PBEsol predicts that antifluorite Li$_2$O has a frequency of the lowest Γ-point optical mode (negative values denote imaginary frequencies) of 450.6 cm-1.